First-principles data

mBEEF gives ordered YAs<sub>0.25</sub>Sb<sub>0.75</sub> (space group Cmmm) a unit cell volume (16 atoms) of 456.2 Å³.
DFT-PBE gives w-boron nitride a unit cell volume (4 atoms) of 23.87 Å³ and a volume per atom of 5.967 Å³.